Formula, Space group, Method, Result
SrP2, P21/c, r²SCAN, CV at 50 K 21.6 J/(mol K); CV at 100 K 42.9 J/(mol K); CV at 200 K 61.2 J/(mol K); CV at 298 K 67.8 J/(mol K); CV at 600 K 72.9 J/(mol K); CV at 1000 K 74.1 J/(mol K)
La3SrP4, P2/c, r²SCAN+rVV10, E_above_hull 94 meV per atom; cohesive energy per atom 5.19 eV per atom; total density of states (TDOS) at EF 0.81 per eV per atom; bare Sommerfeld coefficient 15.20 mJ/(mol K²); mass density 4.65 g/cc
In2RhIr, P4/mmm, PBEsol+DMFT, Sommerfeld constant 4.332 mJ/(mol K²)
Ca6IrAg5, Cmmm, r²SCAN, E_above_hull 47 meV per atom; cohesive energy per atom 3.12 eV per atom; total density of states (TDOS) at EF 0.60 per eV per atom; bare Sommerfeld coefficient 17.0 mJ/(mol K²); mass density 5.63 g/cc; formation energy per atom including spin-orbit coupling -0.278 eV per atom